Calculated properties

Calculations on Ba2Sr3CaS6 (barium strontium calcium sulfide) (space group #12) with DFT-r2SCAN yield an electronic band gap at the r2SCAN level without SOC of 2.73 eV.
Calculations on ZnNaPOS3 (space group #1) with DFT-r2SCAN yield an electronic band gap at the r2SCAN level without SOC of 3.62 eV.
Calculations on InRbIBr (space group #123) with DFT-r2SCAN yield an electronic band gap at the r2SCAN level without SOC of 1.92 eV.
With DFT-r2SCAN, we obtain for C28H26Cl6N4Pt (space group P-1) an electronic band gap at the r2SCAN level without SOC of 2.46 eV.
With DFT-r2SCAN, we obtain for Ba7Nb4MoO20 (barium niobium molybdenum oxide) (space group #156) an electronic band gap at the r2SCAN level without SOC of 2.96 eV.
Calculations on ordered Ba1.5Sr0.5ZnWO6 (space group #160) with DFT-r2SCAN yield an electronic band gap at the r2SCAN level without SOC of 3.40 eV.
With DFT-r2SCAN, we obtain for Na4Zr3S8 (sodium zirconium sulfide) (space group #166) an electronic band gap at the r2SCAN level without SOC of 1.52 eV.
With DFT-r2SCAN, we obtain for CaS2 (calcium sulfide) (space group #140) an electronic band gap at the r2SCAN level without SOC of 1.46 eV.
Calculations on Sr4As2Te (space group #227) with DFT-r2SCAN yield an electronic band gap at the r2SCAN level without SOC of 1.58 eV.
Calculations on RaPb2P2 (space group R-3m) with DFT-r2SCAN yield an electronic band gap at the r2SCAN level without SOC of 0.27 eV.
Calculations on RbAg2Zn2Br7 (rubidium silver zinc bromide) (space group #155) with DFT-r2SCAN yield an electronic band gap at the r2SCAN level without SOC of 3.18 eV.
With DFT-r2SCAN, we obtain for K5O2Cl (space group #140) an electronic band gap at the r2SCAN level without SOC of 1.47 eV.